YIrSb in Pnma by r²SCAN => energy above the convex hull 0.0 meV atom⁻¹, E_coh 5.61 eV per atom, density of states at the Fermi energy 0.43 per eV per atom, bare Sommerfeld coefficient 3.03 mJ/(mol K²), calculated density 10.51 g/cm³, formation energy E_f calculated with spin–orbit coupling (SOC) -1.000 eV per atom
Zr3TiPd2 in Cmmm by r²SCAN => energy above the convex hull 87 meV atom⁻¹, E_coh 5.39 eV per atom, density of states at the Fermi energy 0.80 per eV per atom, bare Sommerfeld coefficient 11.28 mJ/(mol K²), calculated density 7.70 g/cm³
CrPd3Cu2 in Cmmm by r²SCAN => energy above the convex hull 1 meV atom⁻¹, E_coh 4.06 eV per atom, density of states at the Fermi energy 0.55 per eV per atom, bare Sommerfeld coefficient 7.74 mJ/(mol K²), calculated density 10.08 g/cm³
ZnVSiO5 in P-1 by r²SCAN+U => constant-volume heat capacity at 50 K 17.6 J/(mol K), constant-volume heat capacity at 100 K 51.2 J/(mol K), constant-volume heat capacity at 200 K 105.6 J/(mol K), constant-volume heat capacity at 298 K 137.6 J/(mol K), constant-volume heat capacity at 600 K 177.6 J/(mol K), constant-volume heat capacity at 1000 K 191.2 J/(mol K)
Ti2VSi2Ge in Cmmm by PBEsol+DMFT => Sommerfeld constant 9.570 mJ/(mol K²)
half-Heusler TaCoSn in F-43m by GGA-PBEsol => lowest ω_opt(Γ) (< 0 if imaginary) 185.0 cm^-1, average electronic part of the relative permittivity 21.21, coefficient of linear expansion at room temperature averaged over the three principal axes 6.596 ppm/K, Grüneisen coefficient at a temperature of 300 K 1.594, isobaric heat capacity Cp at room temperature 70.23 J/(mol K), entropy at 298.15 K 91.98 J/(mol K)
BaPbSi2O6 in Cmcm by r²SCAN => constant-volume heat capacity at 50 K 49 J/(mol K), constant-volume heat capacity at 100 K 91 J/(mol K), constant-volume heat capacity at 200 K 145 J/(mol K), constant-volume heat capacity at 298 K 177 J/(mol K), constant-volume heat capacity at 600 K 222 J/(mol K), constant-volume heat capacity at 1000 K 238 J/(mol K)
HfTi3 in P6_3/mmc, temperature: 300 by PET-OMAD, anharmonic (SCPH), at 300 K, on a structure that the potential relaxed and DFT didn't => equilibrium volume at room temperature (SCPH, MLIP) 18.12 Å3/atom, S_vib (300 K, SCPH, MLIP) 138.4 J/(mol K)
Ta2Nb in P-3m1 by PBEsol+DMFT => Sommerfeld constant 9.141 mJ/(mol K²)
AlCrO3 in R-3 by r²SCAN+U => constant-volume heat capacity at 50 K 2.5 J/(mol K), constant-volume heat capacity at 100 K 17.0 J/(mol K), constant-volume heat capacity at 200 K 57.0 J/(mol K), constant-volume heat capacity at 298 K 83.0 J/(mol K), constant-volume heat capacity at 600 K 111.5 J/(mol K), constant-volume heat capacity at 1000 K 119.5 J/(mol K)
Rb2LiNiCl6 in P-3m1 by r²SCAN+U+rVV10 => phonon entropy at 50 K 60 J/(mol K), phonon entropy at 100 K 153 J/(mol K), phonon entropy at 200 K 291 J/(mol K), phonon entropy at 298 K 383 J/(mol K), phonon entropy at 600 K 552 J/(mol K), phonon entropy at 1000 K 679 J/(mol K)
Y5Rh2Ir in Pbam by r²SCAN => energy above the convex hull 51 meV atom⁻¹, E_coh 5.54 eV per atom, density of states at the Fermi energy 0.49 per eV per atom, bare Sommerfeld coefficient 9.28 mJ/(mol K²), calculated density 7.23 g/cm³, formation energy E_f calculated with spin–orbit coupling (SOC) -0.708 eV per atom
CaPt2Zn3 in P6/mmm by r²SCAN => energy above the convex hull 0.0 meV atom⁻¹, E_coh 3.71 eV per atom, density of states at the Fermi energy 0.33 per eV per atom, bare Sommerfeld coefficient 4.62 mJ/(mol K²), calculated density 9.86 g/cm³, formation energy E_f calculated with spin–orbit coupling (SOC) -0.709 eV per atom
CrB3 in R-3m by PBEsol+DMFT => Sommerfeld constant 4.176 mJ/(mol K²)
HfNbAl2 in P4/mmm by r²SCAN => energy above the convex hull 90 meV atom⁻¹, E_coh 5.37 eV per atom, density of states at the Fermi energy 0.49 per eV per atom, bare Sommerfeld coefficient 4.56 mJ/(mol K²), calculated density 7.68 g/cm³, formation energy E_f calculated with spin–orbit coupling (SOC) -0.382 eV per atom
TiTaO4 in I4_1md by r²SCAN+U, quasi-harmonic to first order, at constant pressure, with the electrons' part, if any => Cp(300 K) from r2SCAN+U 114.0 J/(mol K)